compound & space group & method & remark & result \\
\hline
Ti2Nb4Ni9 & Cm & PET-OMat-S (machine-learned potential) & - & unit cell volume (Z = 2) 403.2 Å³ \\
Sn$_{3}$Mn$_{4}$Ca$_{4}$Ge & I4mm, No. 107 & r²SCAN & not the ground state; doubtful & unit cell volume 593.1 Å³; number of atoms in the cell 24 \\
Li$_{2}$NaSb & I$\bar{4}$m2, No. 119 & r²SCAN & - & unit cell volume (24 atoms) 483.1 Å³ \\
Pd$_{2}$Pt$_{3}$Fe$_{4}$ & C2/m, No. 12 & EAM (force field) & - & unit cell volume 236.2 Å³; number of formula units Z 2 \\
ThSiS & I4/mmm, No. 139 & r²SCAN+rVV10 & - & unit cell volume (Z = 4) 260.9 Å³ \\
SnIn & P4/mmm, No. 123 & GGA-PBEsol & - & unit cell volume (2 atoms) 52.20 Å³; volume per atom 26.10 Å³ \\
ZnFe$_{8}$Nb$_{3}$ & P3m1, No. 156 & GGA-PBEsol & - & unit cell volume (Z = 1) 146.4 Å³ \\
D022 tantalum trialuminide & I4/mmm, No. 139 & EAM (force field) & - & unit cell volume (Z = 2) 134.7 Å³ \\
Ti$_{2}$HfN$_{3}$ & P$\bar{3}$m1, No. 164 & PET-MAD-S 1.6 (machine-learned potential) & - & unit cell volume 61.71 Å³; number of atoms in the cell 6 \\
SnCuCe & P6$_{3}$/mmc, No. 194 & r²SCAN & - & unit cell volume 146.6 Å³; number of formula units Z 2 \\
velikite (SnHgCu$_{2}$S$_{4}$) & - & GGA-PBE & - & unit cell volume (Z = 2) 356.9 Å³ \\
CdKI$_{2}$Br & P4/mmm, No. 123 & AM05 & - & unit cell volume 192.9 Å³; number of formula units Z 1 \\